At the OFR2 level, monoclinic Fe3 Mn3 Ni4 Pd2 (space group P2/m) (remark: another spin order may be lower) shows a magnetic moment per formula unit of 22.59 μB.

According to r2SCAN+U, cubic Co1 Cu2 O4 (space group Fd3̄m) has a magnetic moment of 1.00 μB/formula unit.